Q: What does r2SCAN+U give for Na2SrVO9P2 (space group Pnma)?
A: The spontaneous magnetization is 0.065 T.

Task: estimate the r2SCAN+rVV10 result for CdHg2SeS2 (space group Cmc2_1).
Answer: ∂Eg/∂p 27.7 meV/GPa, calculated dE_g/d ln V -1.63 eV, calculated dE_g^dir/d ln V -1.63 eV and bulk modulus of elasticity 58.8 GPa

Q: What does r2SCAN+rVV10 shifted to the HSE06 gap give for C3H6BrLiN2 (space group P21/c)?
A: The direct optical absorption onset E_onset at 1 μm⁻¹ is 5.97 eV, the calculated blueshift of the absorption onset from the bandgap is 0.14 eV, the direct optical absorption onset E_onset at 10 μm⁻¹ is 6.53 eV, the direct contribution to the absorption coefficient at 589 nm is 0.00 per μm and the ideal solar conversion efficiency of a 0.5 micron thick PV cell without phonon-assisted absorption is 0.0 %.

Q: What does HSE give for C13H11N3O3S (space group C2)?
A: The calculated VBM–CBM gap is 2.5 eV.